crystal & symmetry & case & functional & remark & result \\
\hline
Ag₂BaMgO₈V₂ & P3̄, no. 147 & hole-type charge carriers & r2SCAN with spin–orbit coupling & - & Seebeck coefficient at 300 K (doping 1e+18 per cm³) 804 μV/K; Seebeck coefficient at 300 K (doping 1e+19 per cm³) 606 μV/K; Seebeck coefficient at 300 K (doping 1e+20 per cm³) 407 μV/K; Seebeck coefficient at 300 K (doping 1e+21 per cm³) 208 μV/K \\
Bi₂F₈Zn & C2/m, no. 12 & hole-type charge carriers & r2SCAN with spin–orbit coupling & - & Seebeck coefficient at 300 K (doping 1e+18 per cm³) 634 μV/K; Seebeck coefficient at 300 K (doping 1e+19 per cm³) 436 μV/K; Seebeck coefficient at 300 K (doping 1e+20 per cm³) 244 μV/K; Seebeck coefficient at 300 K (doping 1e+21 per cm³) 87 μV/K \\
Bi₄Mg₅Sr & P3̄m1, no. 164 & conduction electrons & r2SCAN with spin–orbit coupling & The undoped crystal's own electrons and holes change the coefficient by 10 μV/K or more up to 10¹⁹ per cm³ at 300 K, up to 10²⁰ at 600 K and up to 10²⁰ at 900 K, and the second set's often at heavier doping and lower temperature too. Those values hang on the gap, and on giving electrons and holes the same relaxation time. r2SCAN usually makes a gap too narrow. HSE06 gives these bands no gap & Seebeck coefficient at 300 K (doping 1e+18 per cm³) -114 μV/K; Seebeck coefficient at 300 K (doping 1e+19 per cm³) -261 μV/K; Seebeck coefficient at 300 K (doping 1e+20 per cm³) -132 μV/K; Seebeck coefficient at 300 K (doping 1e+21 per cm³) -19 μV/K \\
H₆Mg₂Os & Fm3̄m, no. 225 & conduction electrons & r2SCAN with spin–orbit coupling & - & Seebeck coefficient at 300 K (doping 1e+18 per cm³) -613 μV/K; Seebeck coefficient at 300 K (doping 1e+19 per cm³) -415 μV/K; Seebeck coefficient at 300 K (doping 1e+20 per cm³) -219 μV/K; Seebeck coefficient at 300 K (doping 1e+21 per cm³) -61 μV/K \\
Ag₂O₄Zn & I4₁/a, no. 88 & hole-type charge carriers & r2SCAN with spin–orbit coupling & The undoped crystal's own electrons and holes change the coefficient by 10 μV/K or more up to 10¹⁹ per cm³ at 900 K, and the second set's often at heavier doping and lower temperature too. Those values, of which some even have their sign reversed, hang on the gap, and on giving electrons and holes the same relaxation time. r2SCAN usually makes a gap too narrow. HSE06 gives these bands a gap of 2.18 eV & Seebeck coefficient at 300 K (doping 1e+18 per cm³) 739 μV/K; Seebeck coefficient at 300 K (doping 1e+19 per cm³) 541 μV/K; Seebeck coefficient at 300 K (doping 1e+20 per cm³) 343 μV/K; Seebeck coefficient at 300 K (doping 1e+21 per cm³) 152 μV/K \\
ZrNbO4F & P2221 & holes & HSE06 with spin–orbit coupling & - & Seebeck coefficient at 300 K (doping 1e+18 per cm³) 619 μV/K; Seebeck coefficient at 300 K (doping 1e+19 per cm³) 421 μV/K; Seebeck coefficient at 300 K (doping 1e+20 per cm³) 234 μV/K; Seebeck coefficient at 300 K (doping 1e+21 per cm³) 103 μV/K \\
Ca₃MoO₆ & P2₁/c, no. 14 & conduction electrons & r2SCAN with spin–orbit coupling & - & Seebeck coefficient at 300 K (doping 1e+18 per cm³) -577 μV/K; Seebeck coefficient at 300 K (doping 1e+19 per cm³) -382 μV/K; Seebeck coefficient at 300 K (doping 1e+20 per cm³) -210 μV/K; Seebeck coefficient at 300 K (doping 1e+21 per cm³) -98 μV/K \\
ordered Sr₀.₈Ca₀.₂O & I4/m, no. 87 & conduction electrons & HSE06 with spin–orbit coupling & - & Seebeck coefficient at 300 K (doping 1e+18 per cm³) -518 μV/K; Seebeck coefficient at 300 K (doping 1e+19 per cm³) -322 μV/K; Seebeck coefficient at 300 K (doping 1e+20 per cm³) -142 μV/K; Seebeck coefficient at 300 K (doping 1e+21 per cm³) -36 μV/K \\
ordered Cd₀.₅Zn₀.₅Te & Cm, no. 8 & hole-type charge carriers & r2SCAN with spin–orbit coupling & - & Seebeck coefficient at 300 K (doping 1e+18 per cm³) 410 μV/K; Seebeck coefficient at 300 K (doping 1e+19 per cm³) 231 μV/K; Seebeck coefficient at 300 K (doping 1e+20 per cm³) 112 μV/K; Seebeck coefficient at 300 K (doping 1e+21 per cm³) 30 μV/K \\
AlCOSc & R3̄m, no. 166 & hole-type charge carriers & r2SCAN with spin–orbit coupling & The undoped crystal's own electrons and holes change the coefficient by 10 μV/K or more up to 10¹⁸ per cm³ at 600 K and up to 10¹⁹ at 900 K, and the second set's often at heavier doping and lower temperature too. Those values hang on the gap, and on giving electrons and holes the same relaxation time. r2SCAN usually makes a gap too narrow. HSE06 gives these bands a gap of 1.18 eV & Seebeck coefficient at 300 K (doping 1e+18 per cm³) 547 μV/K; Seebeck coefficient at 300 K (doping 1e+19 per cm³) 350 μV/K; Seebeck coefficient at 300 K (doping 1e+20 per cm³) 156 μV/K; Seebeck coefficient at 300 K (doping 1e+21 per cm³) 23 μV/K \\
CoAsO4 & I41md & electrons & r2SCAN+U with spin–orbit coupling & - & Seebeck coefficient at 300 K (doping 1e+18 per cm³) -528 μV/K; Seebeck coefficient at 300 K (doping 1e+19 per cm³) -338 μV/K; Seebeck coefficient at 300 K (doping 1e+20 per cm³) -184 μV/K; Seebeck coefficient at 300 K (doping 1e+21 per cm³) -98 μV/K \\
La2HfO5 & C2/c & electrons & r2SCAN with spin–orbit coupling & - & Seebeck coefficient at 300 K (doping 1e+18 per cm³) -482 μV/K; Seebeck coefficient at 300 K (doping 1e+19 per cm³) -287 μV/K; Seebeck coefficient at 300 K (doping 1e+20 per cm³) -116 μV/K; Seebeck coefficient at 300 K (doping 1e+21 per cm³) -24 μV/K \\
Ag3MoO3F3 & R3 & electrons & r2SCAN with spin–orbit coupling & - & Seebeck coefficient at 300 K (doping 1e+18 per cm³) -606 μV/K; Seebeck coefficient at 300 K (doping 1e+19 per cm³) -408 μV/K; Seebeck coefficient at 300 K (doping 1e+20 per cm³) -214 μV/K; Seebeck coefficient at 300 K (doping 1e+21 per cm³) -50 μV/K \\
Ca₄Sb₂Te & I4̄2d, no. 122 & conduction electrons & r2SCAN with spin–orbit coupling & The undoped crystal's own electrons and holes change the coefficient by 10 μV/K or more up to 10¹⁸ per cm³ at 900 K, and the second set's often at heavier doping and lower temperature too. Those values hang on the gap, and on giving electrons and holes the same relaxation time. r2SCAN usually makes a gap too narrow. HSE06 gives these bands a gap of 1.66 eV & Seebeck coefficient at 300 K (doping 1e+18 per cm³) -683 μV/K; Seebeck coefficient at 300 K (doping 1e+19 per cm³) -485 μV/K; Seebeck coefficient at 300 K (doping 1e+20 per cm³) -289 μV/K; Seebeck coefficient at 300 K (doping 1e+21 per cm³) -114 μV/K \\
kotoite-type magnesium orthoborate & - & conduction electrons & r2SCAN with spin–orbit coupling & - & Seebeck coefficient at 300 K (doping 1e+18 per cm³) -393 μV/K; Seebeck coefficient at 300 K (doping 1e+19 per cm³) -204 μV/K; Seebeck coefficient at 300 K (doping 1e+20 per cm³) -63 μV/K \\
CsBaPS4 & Pnma & holes & r2SCAN with spin–orbit coupling & - & Seebeck coefficient at 300 K (doping 1e+18 per cm³) 623 μV/K; Seebeck coefficient at 300 K (doping 1e+19 per cm³) 425 μV/K; Seebeck coefficient at 300 K (doping 1e+20 per cm³) 228 μV/K; Seebeck coefficient at 300 K (doping 1e+21 per cm³) 48 μV/K \\